Computed values

Task: estimate the GGA-PBEsol result for MoIn₂SbO₈ (No. 65) (remark: not the ground state).
Answer: cell volume V (24 atoms) 293.1 Å³

Q: What does r2SCAN+D3(BJ)-ATM give for Y3Al2InN6 (C2/m)?
A: The cell volume V is 299.5 Å³ and the number of atoms in the cell is 24.

Q: What does rigid-ion Morse (force field) give for zirconium germanate (No. 119) (remark: doubtful: it relaxed to a cell whose proportions differ from the given one's by over 8%)?
A: The cell volume V is 147.9 Å³ and the number of formula units Z is 2.

Q: What does PET-OMAD-S (machine-learned potential) give for strontium hafnate (No. 63)?
A: The cell volume V is 411.2 Å³ and the number of atoms in the cell is 20.

Q: What does r2SCAN meta-GGA give for ZnGa₅HfN₇ (zinc gallium hafnium nitride) (No. 1)?
A: The cell volume V is 167.4 Å³ and the number of formula units Z is 1.

Q: What does r2SCAN meta-GGA give for intermetallic TiTa₄Nb₄ (No. 139)?
A: The cell volume V is 322.6 Å³, the number of formula units Z is 2 and the volume per atom is 17.92 Å³.

Q: What does r2SCAN meta-GGA give for cubic strontium chloride?
A: The cell volume V is 342.6 Å³ and the number of formula units Z is 4.

Q: What does MACE-MPA-0 (machine-learned potential) give for NaLaZr2O6 (I-42m)?
A: The cell volume V is 279.0 Å³, the number of atoms in the cell is 20 and the volume per atom is 13.95 Å³.

Q: What does GGA-PBEsol give for ordered AgAlTe₀.₅S₁.₅ (No. 5)?
A: The cell volume V (16 atoms) is 363.8 Å³.

Q: What does r2SCAN meta-GGA give for intermetallic Ti₂Nb₂NiCu₃ (No. 25)?
A: The cell volume V is 115.0 Å³, the number of atoms in the cell is 8 and the volume per atom is 14.37 Å³.

Task: estimate the PET-MAD-S 1.6 (machine-learned potential) result for TiWN (titanium tungsten nitride) (No. 74).
Answer: cell volume V (12 atoms) 144.4 Å³

Q: What does GGA-PBEsol give for MnCoB₂ (manganese cobalt boride) (No. 31)?
A: The cell volume V (8 atoms) is 62.88 Å³.